First-principles data

crystal, space group, functional, 450 nm reflectance [%], 550 nm reflectance [%], 633 nm reflectance [%], 650 nm reflectance [%]
tetragonal Sc4Ru3Al intermetallic, P4/mmm, r2SCAN, 44, 48, 49, 50
orthorhombic ScPt2Cu intermetallic, Pmmm, r2SCAN, 49, 55, 58, 59
orthorhombic Ca3Ir3Zn intermetallic, Cmcm, r2SCAN, 46, 49, 49, 49
tetragonal SrMgIn6 intermetallic, P4/mmm, r2SCAN, 70, 70, 69, 69
RhGe, P21/c, r2SCAN, 49, 49, 50, 51
tetragonal ScIr3 intermetallic, I4/mmm, r2SCAN, 56, 59, 64, 64
tetragonal CoSr2AsN, P4/mmm, r2SCAN, 39, 33, 30, 29
hexagonal scandium tungsten carbide ScWC2, P63/mmc, r2SCAN, 45, 33, 39, 40